Simulation summary

Crystal & Symmetry & Case & Functional & Remark & Magnetic moment per atom [μ_B/atom] \\
\hline
Mn3PO7 & R3m, No. 160 & - & HSE06 & - & 1.09 \\
Li12Mg4Pd5Ge5Te3 & R3m, No. 160 & - & r²SCAN+rVV10 & - & 0.00 \\
Sc-Ti-Co compound ScTi2Co3 & P4/mmm, No. 123 & - & OFR2 & - & 0.34 \\
Mn-Fe-Pd-Ni compound MnFe4Pd2Ni & P4/mmm, No. 123 & +1.2% uniaxial strain along [100] & PBEsol & - & 1.93 \\
CsGaTi2O6 & Immm & - & r²SCAN+rVV10 & - & 0.00 \\
LiV3O6 & R3 & - & r2SCAN & - & 0.40 \\
Ta-Mn-Fe compound Ta3MnFe2 & Cmmm, No. 65 & - & r2SCAN & - & 0.32 \\
Nb-Ni-Cu compound NbNi5Cu2 & I4/mmm, No. 139 & - & r2SCAN & - & 0.00 \\
Mn-Rh-In compound MnRh2In & P4/mmm, No. 123 & +2% biaxial strain in the (001) plane & PBEsol & - & 1.06 \\
HfTiI5Br & Amm2, No. 38 & 2 + 2 superlattice & rev-vdW-DF2 & doubtful: the k-mesh, or the interpolation on it, may be too coarse & 0.06 \\
BiMnO(PO4) & P-1 & - & r²SCAN+U & - & 0.00 \\
Mn2Ti3N5 (manganese titanium nitride) & P4/mmm, No. 123 & - & r2SCAN & - & 0.00 \\